Formula; Space group; System; Method; Remark; Result
V5Cr3; P4/mmm; -; r2SCAN; -; "volume-normalised absorption cross-section of a small spherical particle in water over 400–700 nm 8.6 μm²/μm³; volume-normalised absorption cross-section of a small spherical particle in water over 700–1350 nm 4.9 μm²/μm³"
orthorhombic La₂SiO₄Se; Pbcm; -; r2SCAN shifted to the HSE06 gap; -; "refractive index in the long-wavelength limit 2.14; optical permittivity ε_opt 4.59; real part of the complex refractive index at 589 nm 2.21; long-wavelength birefringence 0.053; birefringence Δn at 589 nm 0.048; ν_d 21"
orthorhombic MgIn₅Sn₂; Pbam; -; r2SCAN; -; "shortest Mg–Sn distance 3.20 angstrom; In–In nearest-neighbor distance 3.22 angstrom"
monoclinic Ge₃AsP(100) surface; C2/m; -; r2SCAN; may be polar; surface energy γ 0.60 J m⁻²
RuNi; P3m1; (11-20) surface, 3.9 Å film; HSE06; -; magnetization M 1.00 μB per atom
monoclinic Ti₃VMo₂Ru₂N₄; C2; -; r2SCAN; -; "average bond length from Ti to its 3 closest atoms 2.077 angstrom; average bond length from V to its 3 closest atoms 2.008 angstrom"
Cu3AgIn; Cm; at 20 GPa; PBEsol; -; lowest zone-centre optic mode frequency (negative when imaginary) 125.4 cm⁻¹
Y2ScInN4; P4mm; +1% biaxial strain in the (001) plane; r2SCAN; -; "energy relative to the unstrained structure 2.487 meV/atom; average in-plane normal stress (+ tensile, − compressive) 3.139 GPa"
tetragonal Tl₂MnBr₄Cl; P4/mmm; -; r2SCAN+U+rVV10; -; "volume-normalised absorption cross-section of a small spherical particle in water over 400–700 nm 2.4 μm²/μm³; volume-normalised absorption cross-section of a small spherical particle in water over 700–1350 nm 7.3 μm²/μm³"
tetragonal Pt₃HgIn₂; P4/mmm; -; WC; doubtful: it includes the strain energy of another functional's geometry; ΔH_f -0.29 eV per atom
GaMoF6; R-3; -; r2SCAN+U and HSE06; -; "optical permittivity ε_opt 2.37; ε_ion 2.85; RI 1.54; linear birefringence 0.016; optical reflectivity at photon energies below E_g 0.045; electronic polarisability 7.62 Å³ per formula unit"
tetragonal LaFe₂GeP; I4mm; -; r2SCAN; -; "intraband plasma frequency 2.04 eV; square root of the mean-square Fermi velocity 3.00 ×10⁵ m/s; figure of merit ρ_0λ 38.4 ×10⁻¹⁶ Ω m²; smallest principal plasma frequency 1.76 eV; Drude plasma energy (maximum over directions) 2.51 eV; figure of merit ρλ along the optimal transport axis 28.5 ×10⁻¹⁶ Ω m²"
monoclinic Na₃HoCl₆; P2₁/c; -; r2SCAN+rVV10; -; "vibrational Helmholtz energy A_vib at 50 K 26 meV/atom; vibrational Helmholtz energy A_vib at 100 K 20 meV/atom; vibrational Helmholtz energy A_vib at 200 K -3 meV/atom; vibrational Helmholtz energy A_vib at 298 K -38 meV/atom; vibrational Helmholtz energy A_vib at 600 K -187 meV/atom; vibrational Helmholtz energy A_vib at 1000 K -445 meV/atom"
tetragonal NiPt₄CuGa₂; P4/mmm; -; r2SCAN; -; "absolute value of the nuclear quadrupole coupling constant of copper 4.74 MHz; highest pure quadrupole resonance frequency of copper 2.37 MHz"
orthorhombic Y₂Co₂Cu; Immm; -; PET-OMat-S (machine-learned potential); -; lowest zone-centre optic mode frequency (negative when imaginary) 106.6 cm⁻¹
tetragonal VPdAu; I4mm; -; r2SCAN; -; "V 3d electron count per atom (filled states) 3.8; mean energy of the filled vanadium 3d states measured from the Fermi level -1.57 eV; Pd 4d electron count per atom (filled states) 9.3; mean energy of the filled palladium 4d states measured from the Fermi level -3.07 eV; Au 5d electron count per atom (filled states) 9.6; mean energy of the filled gold 5d states measured from the Fermi level -4.93 eV"
triclinic C₁₁H₁₅NO₇S₂V; P1̄; -; r2SCAN+rVV10; -; "distance to the convex hull 201 meV/atom; cohesive energy 4.73 eV per atom; crystal density 1.76 g/cm3"
orthorhombic MgPt₂Si; Cmcm; -; r2SCAN; -; "C11 162 GPa; C12 130 GPa; C13 129 GPa; C22 232 GPa; C23 106 GPa; C33 352 GPa"
diamond-cubic Ge; Fd-3m; N on Ge's site next to Sb on Ge's site; r2SCAN; -; E_bind (positive means attraction) for N_Ge[-1] + Sb_Ge[+1] ⇌ (N_Ge–Sb_Ge)[0] 1.06 eV
tetragonal Y₂SiSe; I4₁/amd; temperature: 300; HSE06; "without scattering by electrons; metallic, and in good metals electrons carry most of the heat; the lattice part leaves out scattering by electrons, so may be too high"; "largest principal value of the lattice thermal conductivity tensor at 300 K (HSE06, phonon BTE) 22.11 W/(m·K); average isotopically pure lattice thermal conductivity at 300 K (BTE, HSE06) 21.68 W/(m·K); κ_L along a at 300 K (HSE06, BTE) 22.11 W/(m·K); lattice contribution to the thermal conductivity along b at 300 K (Boltzmann transport, HSE06 hybrid functional) 22.11 W/(m·K); lattice part of the thermal conductivity parallel to c at 300 K (Boltzmann transport theory, HSE06 hybrid DFT) 18.06 W/(m·K)"
Ca3Pd2; R-3; -; r2SCAN; -; magnetization M 0.00 μB per atom
Ca2Ag4Ga3Al; P-4m2; -; r2SCAN; -; "lightness (L*) 90; colour parameter a* -4; yellowness (b*) 10; C* (CIELAB color) 11"
triclinic C₁₂H₁₀ClIN₂; P1̄; -; r2SCAN+rVV10; -; "C24 3.6 GPa; C25 1.2 GPa; C26 0.8 GPa; C34 8.0 GPa; C35 -1.2 GPa; C36 0.1 GPa"
Mg2Ga; P-62m; -; r2SCAN; -; "interband imaginary permittivity ε″ at 0.5 eV 37; interband imaginary permittivity ε″ at 0.75 eV 38; interband imaginary permittivity ε″ at 1 eV 44; interband imaginary permittivity ε″ at 1.25 eV 35; interband imaginary permittivity ε″ at 1.5 eV 55; interband imaginary permittivity ε″ at 2 eV 44"